Simulation summary

When Al2InSb3 (Imm2, No. 44) is calculated with PBEsol, the unit-cell volume is 371.4 Å³, the number of atoms in the cell is 12 and the volume per atom is 30.95 Å³.
We ran r2SCAN+D3(BJ) on C12H8Br2CuN4 (P-1, No. 2) and found that its cell volume is 316.9 Å³ and its number of formula units Z is 1.
When indium monoantimonide-I is calculated with LDA, the conventional cell volume is 266.5 Å³ and the number of atoms in the cell is 8.
When AuSeBr (P21/c, No. 14) is calculated with rev-vdW-DF2, the volume of the unit cell (12 atoms) is 338.3 Å³.
When NpHo6O12 (R-3, No. 148) is calculated with r2SCAN, the unit-cell volume (hexagonal axes, Z = 3) is 781.5 Å³.
We ran MACE-MPA-0 (machine-learned potential) on ordered Hf0.5Ti0.5O2 (R-3m, No. 166) and found that its conventional cell volume (hexagonal axes) is 182.4 Å³ and its number of atoms in the cell is 18.
When CuAgGaAlO4 (I-4) is calculated with SevenNet-0 (machine-learned potential), the unit cell volume (16 atoms) is 201.8 Å³.
We ran HSE06 on Sn2Ru (I4/mcm, No. 140) and found that its unit cell volume (12 atoms) is 231.1 Å³.
We ran r2SCAN+rVV10 on MgAl2O4 spinel (Fd-3m) and found that its unit cell volume (Z = 8) is 525.8 Å³.
We ran vdW-DF-C09 on Ag2IrRuLa4 (Pm, No. 6) and found that its unit cell volume is 200.2 Å³, its number of formula units Z is 1 and its volume per atom is 25.03 Å³.
We ran PET-OMat-S (machine-learned potential) on In6LaLi (P4/mmm, No. 123) and found that its unit cell volume (Z = 1) is 205.2 Å³ and its volume per atom is 25.65 Å³.
We ran r2SCAN on Zn4Au2Ca (P42/mnm, No. 136) and found that its unit cell volume is 249.3 Å³ and its number of formula units Z is 2.